DFT results

AuCu2Sn in No. 40 by PBE → unit-cell volume 268.4 Å³, number of atoms in the cell 16